Ca₃N₂ in R3̄c
functional: r²SCAN with HSE06 band edges
p-type doping limit above the VBM: 0.53 eV
depth of the n-type pinning level below E_C: -0.82 eV

LiGaH3 in P21/c
functional: DFT-r2SCAN
Ga–H nearest-neighbor distance: 1.59 angstrom
Li–H nearest-neighbor distance: 1.89 angstrom

MnRhCoGe in F4̄3m, uniaxial strain ∥ [111]: +1%
functional: PET-OMat-S (machine-learned potential)
energy difference ΔE with respect to the unstrained lattice: 0.896 meV atom⁻¹
σ_uniaxial (tensile > 0): 2.210 GPa

alpha-Sn in Fd3̄m, pressurized to 0.5 GPa
functional: DFT (LDA)
DOS near E_F (about ±0.2 eV): 0.057 states/eV per atom

La₈CoRuRh₂(010) slab in P2/m, La₂Rh termination above La₂Ru
functional: DFT-r2SCAN
work function Φ: 2.78 eV

Hf₂TiNi₄Sb₄ in I4̄2m
functional: HSE06+SOC
electrical conductivity per relaxation time σ/τ of the undoped material at 600 K: 0.0093 ×10¹⁸ per Ω m s
electrical conductivity per relaxation time σ/τ of the undoped material at 900 K: 0.18 ×10¹⁸ per Ω m s

Ca(ClO₂)₂ in Ccce
functional: r²SCAN+rVV10
layer thickness between outermost atomic planes: 4.22 angstrom
interlayer distance in the bulk crystal: 6.06 angstrom
d_min (interlayer, atom to atom): 3.38 angstrom

RhPtSn₄ in P4/mmm
functional: DFT-r2SCAN
wavelength at the reflectance minimum: 650 nm
dip reflectance: 51 %